Simulation summary

Calculations on MgMnScO4 (space group P43) with r2SCAN+U yield a conventional cell volume of 630.6 Å³ and a number of formula units Z of 8. Calculations on La2Ru3CoZn4 (space group P-4m2) with GGA-PBEsol yield a unit-cell volume of 176.6 Å³, a number of atoms in the cell of 10 and a volume per atom of 17.66 Å³. With rVV10, we obtain for CaPb2Br6 (space group R-3m) a cell volume (hexagonal axes, Z = 3) of 927.6 Å³. Calculations on BiSbTe3 (space group C2/m) with MACE-MPA-0+D3(BJ) (machine-learned potential) yield a unit cell volume of 656.5 Å³ and a number of formula units Z of 4.